DFT results

Task: estimate the r²SCAN result for SrCuScTe₃ (space group Cmcm).
Answer: volume of the conventional unit cell (Z = 4) 673.4 Å³

Task: estimate the r2SCAN+rVV10 result for AlTeBr (space group Pnnm).
Answer: unit cell volume (Z = 4) 381.0 Å³ and volume per atom 31.75 Å³

Task: estimate the r²SCAN result for MnPd₃Al₄ (space group P4/mmm) (remark: doubtful).
Answer: unit cell volume 113.5 Å³ and number of formula units Z 1

Q: What does GGA-PBEsol give for TaTiO4 (space group Cmmm)?
A: The cell volume is 133.3 Å³ and the number of formula units Z is 2.

Q: What does r²SCAN give for InAlN₂ (space group R3̄m)?
A: The unit cell volume (hexagonal axes) is 125.3 Å³ and the number of formula units Z is 3.

Task: estimate the HSE result for Sr₂Lu₂O₅ (space group P4/mmm).
Answer: unit cell volume (Z = 1) 145.1 Å³

Task: estimate the HSE12 result for CaAuInGa (space group C2/m).
Answer: unit cell volume 347.8 Å³, number of formula units Z 4 and volume per atom 21.74 Å³

Task: estimate the r²SCAN result for CeNiIn (space group P6̄2m).
Answer: unit cell volume 190.6 Å³, number of atoms in the cell 9 and volume per atom 21.18 Å³

Task: estimate the r²SCAN result for Mn₂HS (space group Cmcm).
Answer: cell volume 225.8 Å³, number of formula units Z 4 and volume per atom 14.11 Å³

Q: What does GGA-PBEsol give for Ba₂GaAgO₄ (space group P4/mmm)?
A: The unit cell volume is 129.1 Å³ and the number of atoms in the cell is 8.

Task: estimate the r²SCAN result for Cs₂CuAuBr₆ (space group I4/mmm).
Answer: unit cell volume (20 atoms) 660.4 Å³

Task: estimate the r2SCAN+rVV10 result for rocksalt HfN.
Answer: volume of the unit cell 91.40 Å³ and number of formula units Z 4